Calculations on MgRuIrO6 in P-31c with DFT-r2SCAN yield a number of electrons in occupied 4d states per Ru atom of 5.7, an occupied Ru 4d band center relative to the Fermi level of -4.38 eV, a number of electrons in occupied 5d states per Ir atom of 6.4, an occupied Ir 5d band center relative to the Fermi level of -4.54 eV, a number of electrons in occupied 2p states per O atom of 4.9 and an occupied O 2p band center relative to the Fermi level of -4.23 eV.
Calculations on monoclinic RbH2PO4 in P21/m with DFT-r2SCAN yield a number of electrons in occupied 2p states per O atom of 5.1 and an oxygen 2p band centre (filled states only, valence band top at zero) of -2.73 eV.
Calculations on tau-zirconium bis(monohydrogen orthophosphate) with DFT-r2SCAN yield a number of electrons in occupied 4d states per Zr atom of 1.7, a zirconium 4d band centre (filled states only, valence band top at zero) of -3.88 eV, a number of electrons in occupied 1s states per H atom of 0.3, a hydrogen 1s band centre (filled states only, valence band top at zero) of -7.50 eV, a number of electrons in occupied 3p states per P atom of 1.1 and a phosphorus 3p band centre (filled states only, valence band top at zero) of -5.13 eV.
Calculations on Tl2ThPuSe4 in P2/m with r2SCAN+rVV10 yield a number of electrons in occupied 6s states per Tl atom of 1.9, an occupied Tl 6s band center relative to the Fermi level of -6.19 eV, a number of electrons in occupied 6p states per Tl atom of 0.9, a number of electrons in occupied 6d states per Th atom of 2.3, a number of electrons in occupied 5f states per Th atom of 0.6 and an occupied Th 5f band center relative to the Fermi level of -3.08 eV.